First-principles data

Ta6Ru5Rh (C2/m)
functional: DFT (r2SCAN)
remark: metallic, and in good metals electrons carry most of the heat
bulk modulus divided by modulus of rigidity: 2.76
vl: 5.15 km s⁻¹
transverse wave speed cT: 2.55 km s⁻¹
average speed of sound: 2.86 km s⁻¹
ΘD: 339 K
κ_min: 0.91 W/(m K)

KSCN (Pbcm)
functional: DFT (r2SCAN)
bulk modulus divided by modulus of rigidity: 1.76
vl: 4.14 km s⁻¹
transverse wave speed cT: 2.36 km s⁻¹
average speed of sound: 2.62 km s⁻¹
ΘD: 283 K
κ_min: 0.65 W/(m K)

Mg5In6Al (Immm, #71)
functional: DFT (r2SCAN)
remark: metallic, and in good metals electrons carry most of the heat
bulk modulus divided by modulus of rigidity: 2.71
vl: 3.72 km s⁻¹
transverse wave speed cT: 1.85 km s⁻¹
average speed of sound: 2.08 km s⁻¹
ΘD: 219 K
κ_min: 0.52 W/(m K)

CrMn3 (P4/mmm, #123)
functional: DFT (r2SCAN)
remark: metallic, and in good metals electrons carry most of the heat
bulk modulus divided by modulus of rigidity: 1.48
vl: 5.04 km s⁻¹
transverse wave speed cT: 3.01 km s⁻¹
average speed of sound: 3.33 km s⁻¹
ΘD: 406 K
κ_min: 1.0 W/(m K)

Er3NiAl3Ge2 (P-62m, #189)
functional: DFT (r2SCAN)
remark: metallic, and in good metals electrons carry most of the heat
bulk modulus divided by modulus of rigidity: 1.44
vl: 4.93 km s⁻¹
transverse wave speed cT: 2.96 km s⁻¹
average speed of sound: 3.28 km s⁻¹
ΘD: 368 K
κ_min: 0.86 W/(m K)

Sr2IrSn8 (P4/mmm, #123)
functional: DFT (r2SCAN)
remark: metallic, and in good metals electrons carry most of the heat
bulk modulus divided by modulus of rigidity: 1.85
vl: 3.63 km s⁻¹
transverse wave speed cT: 2.03 km s⁻¹
average speed of sound: 2.26 km s⁻¹
ΘD: 227 K
κ_min: 0.48 W/(m K)

Ta6WRh (Pm-3)
functional: DFT (r2SCAN)
remark: metallic, and in good metals electrons carry most of the heat
bulk modulus divided by modulus of rigidity: 2.50
vl: 4.66 km s⁻¹
transverse wave speed cT: 2.38 km s⁻¹
average speed of sound: 2.67 km s⁻¹
ΘD: 307 K
κ_min: 0.78 W/(m K)

LaY2C6 (C2/m)
functional: DFT (r2SCAN)
remark: metallic, and in good metals electrons carry most of the heat
bulk modulus divided by modulus of rigidity: 2.52
vl: 5.92 km s⁻¹
transverse wave speed cT: 3.02 km s⁻¹
average speed of sound: 3.38 km s⁻¹
ΘD: 409 K
κ_min: 1.1 W/(m K)

La2C2Te (C2/c, #15)
functional: DFT (r2SCAN)
remark: metallic, and in good metals electrons carry most of the heat
bulk modulus divided by modulus of rigidity: 2.40
vl: 4.17 km s⁻¹
transverse wave speed cT: 2.16 km s⁻¹
average speed of sound: 2.42 km s⁻¹
ΘD: 250 K
κ_min: 0.57 W/(m K)

TiTeS (P3m1, #156)
functional: r²SCAN+rVV10
remark: metallic, and in good metals electrons carry most of the heat
bulk modulus divided by modulus of rigidity: 1.53
vl: 3.56 km s⁻¹
transverse wave speed cT: 2.10 km s⁻¹
average speed of sound: 2.33 km s⁻¹
ΘD: 242 K
κ_min: 0.53 W/(m K)

La2PdAl3 (R-3m, #166)
functional: DFT (r2SCAN)
remark: metallic, and in good metals electrons carry most of the heat
bulk modulus divided by modulus of rigidity: 1.90
vl: 4.75 km s⁻¹
transverse wave speed cT: 2.64 km s⁻¹
average speed of sound: 2.94 km s⁻¹
ΘD: 315 K
κ_min: 0.72 W/(m K)

ordered Sr0.5Ca0.5Sn3 (P4/mmm, #123)
functional: DFT (r2SCAN)
remark: metallic, and in good metals electrons carry most of the heat
bulk modulus divided by modulus of rigidity: 1.81
vl: 3.60 km s⁻¹
transverse wave speed cT: 2.03 km s⁻¹
average speed of sound: 2.26 km s⁻¹
ΘD: 223 K
κ_min: 0.47 W/(m K)

Zr2CoRhBi2 (Pm, #6)
functional: DFT (r2SCAN)
bulk modulus divided by modulus of rigidity: 2.13
vl: 4.60 km s⁻¹
transverse wave speed cT: 2.47 km s⁻¹
average speed of sound: 2.76 km s⁻¹
ΘD: 299 K
κ_min: 0.70 W/(m K)

HfZrNi4Ga2 (P-6m2)
functional: DFT (r2SCAN)
remark: metallic, and in good metals electrons carry most of the heat
bulk modulus divided by modulus of rigidity: 2.31
vl: 5.34 km s⁻¹
transverse wave speed cT: 2.80 km s⁻¹
average speed of sound: 3.13 km s⁻¹
ΘD: 384 K
κ_min: 1.0 W/(m K)

YVF6 (Fm-3m, #225)
functional: r²SCAN+U
bulk modulus divided by modulus of rigidity: 2.46
vl: 6.87 km s⁻¹
transverse wave speed cT: 3.53 km s⁻¹
average speed of sound: 3.95 km s⁻¹
ΘD: 454 K
κ_min: 1.2 W/(m K)

ν-samarium orthoborate
functional: DFT (r2SCAN)
bulk modulus divided by modulus of rigidity: 1.85
vl: 5.00 km s⁻¹
transverse wave speed cT: 2.80 km s⁻¹
average speed of sound: 3.12 km s⁻¹
ΘD: 408 K
κ_min: 1.1 W/(m K)

ordered MgTe0.5Se0.5 (Cm, #8)
functional: r²SCAN+rVV10
bulk modulus divided by modulus of rigidity: 2.94
vl: 4.22 km s⁻¹
transverse wave speed cT: 2.04 km s⁻¹
average speed of sound: 2.30 km s⁻¹
ΘD: 221 K
κ_min: 0.48 W/(m K)

Ba3Mg4Ge4 (Immm, #71)
functional: DFT (r2SCAN)
bulk modulus divided by modulus of rigidity: 1.32
vl: 4.39 km s⁻¹
transverse wave speed cT: 2.69 km s⁻¹
average speed of sound: 2.97 km s⁻¹
ΘD: 297 K
κ_min: 0.61 W/(m K)

Y2NiIrAl4 (Amm2, #38)
functional: DFT (r2SCAN)
remark: metallic, and in good metals electrons carry most of the heat
bulk modulus divided by modulus of rigidity: 1.78
vl: 5.40 km s⁻¹
transverse wave speed cT: 3.06 km s⁻¹
average speed of sound: 3.41 km s⁻¹
ΘD: 384 K
κ_min: 0.92 W/(m K)

Ca2Ni2Ga (C2/c, #15)
functional: DFT (r2SCAN)
remark: metallic, and in good metals electrons carry most of the heat
bulk modulus divided by modulus of rigidity: 2.14
vl: 4.79 km s⁻¹
transverse wave speed cT: 2.57 km s⁻¹
average speed of sound: 2.87 km s⁻¹
ΘD: 320 K
κ_min: 0.77 W/(m K)

Hf2Rh4Pd2B (I4/mmm, #139)
functional: DFT (r2SCAN)
remark: metallic, and in good metals electrons carry most of the heat
bulk modulus divided by modulus of rigidity: 2.50
vl: 5.25 km s⁻¹
transverse wave speed cT: 2.68 km s⁻¹
average speed of sound: 3.00 km s⁻¹
ΘD: 367 K
κ_min: 1.0 W/(m K)

La4MgAg5 (P4/mmm, #123)
functional: DFT (r2SCAN)
remark: metallic, and in good metals electrons carry most of the heat
bulk modulus divided by modulus of rigidity: 3.56
vl: 3.20 km s⁻¹
transverse wave speed cT: 1.45 km s⁻¹
average speed of sound: 1.63 km s⁻¹
ΘD: 164 K
κ_min: 0.39 W/(m K)

Mn3Fe5 (Cmmm)
functional: DFT (r2SCAN)
remark: metallic, and in good metals electrons carry most of the heat
bulk modulus divided by modulus of rigidity: 2.08
vl: 5.17 km s⁻¹
transverse wave speed cT: 2.80 km s⁻¹
average speed of sound: 3.12 km s⁻¹
ΘD: 402 K
κ_min: 1.1 W/(m K)

Zr5Al2Te2 (Cmce)
functional: DFT (r2SCAN)
remark: metallic, and in good metals electrons carry most of the heat
bulk modulus divided by modulus of rigidity: 2.09
vl: 5.18 km s⁻¹
transverse wave speed cT: 2.80 km s⁻¹
average speed of sound: 3.12 km s⁻¹
ΘD: 332 K
κ_min: 0.77 W/(m K)

CoSnF4 (P-1, #2)
functional: r²SCAN+U
bulk modulus divided by modulus of rigidity: 1.16
vl: 3.69 km s⁻¹
transverse wave speed cT: 2.34 km s⁻¹
average speed of sound: 2.57 km s⁻¹
ΘD: 319 K
κ_min: 0.81 W/(m K)

Ca4PdN (C2/c, #15)
functional: DFT (r2SCAN)
remark: metallic, and in good metals electrons carry most of the heat
bulk modulus divided by modulus of rigidity: 1.98
vl: 4.77 km s⁻¹
transverse wave speed cT: 2.62 km s⁻¹
average speed of sound: 2.92 km s⁻¹
ΘD: 296 K
κ_min: 0.65 W/(m K)

Sc7In3 (Immm, #71)
functional: DFT (r2SCAN)
remark: metallic, and in good metals electrons carry most of the heat
bulk modulus divided by modulus of rigidity: 1.58
vl: 5.18 km s⁻¹
transverse wave speed cT: 3.03 km s⁻¹
average speed of sound: 3.36 km s⁻¹
ΘD: 351 K
κ_min: 0.77 W/(m K)

V2Ru3Ga (P4/mmm)
functional: DFT (r2SCAN)
remark: metallic, and in good metals electrons carry most of the heat
bulk modulus divided by modulus of rigidity: 2.13
vl: 6.42 km s⁻¹
transverse wave speed cT: 3.45 km s⁻¹
average speed of sound: 3.85 km s⁻¹
ΘD: 483 K
κ_min: 1.3 W/(m K)

LiLa4AuO8 (Cmmm, #65)
functional: DFT (r2SCAN)
bulk modulus divided by modulus of rigidity: 2.21
vl: 5.28 km s⁻¹
transverse wave speed cT: 2.81 km s⁻¹
average speed of sound: 3.14 km s⁻¹
ΘD: 381 K
κ_min: 1.0 W/(m K)

strontium molybdate(VI) (SrMoO4) (P21/c, #14)
functional: DFT (r2SCAN)
bulk modulus divided by modulus of rigidity: 2.26
vl: 4.45 km s⁻¹
transverse wave speed cT: 2.35 km s⁻¹
average speed of sound: 2.63 km s⁻¹
ΘD: 313 K
κ_min: 0.82 W/(m K)
observed: SrMoO4 (I41/a): longitudinal speed of sound = 5.079 km/s (Hill average from single-crystal elastic constants, ultrasonic pulse), transverse speed of sound = 2.712 km/s (Hill average from single-crystal elastic constants, ultrasonic pulse); SrMoO4 (scheelite, I41/a): Debye temperature = 252 K (from elastic constants)

RbGeI3 (P212121)
functional: r²SCAN+rVV10
bulk modulus divided by modulus of rigidity: 1.58
vl: 2.27 km s⁻¹
transverse wave speed cT: 1.33 km s⁻¹
average speed of sound: 1.47 km s⁻¹
ΘD: 130 K
κ_min: 0.24 W/(m K)

C8H11Cl2CuN2 (P-1, #2)
functional: r²SCAN+rVV10
bulk modulus divided by modulus of rigidity: 2.15
vl: 3.94 km s⁻¹
transverse wave speed cT: 2.11 km s⁻¹
average speed of sound: 2.36 km s⁻¹
ΘD: 326 K
κ_min: 0.98 W/(m K)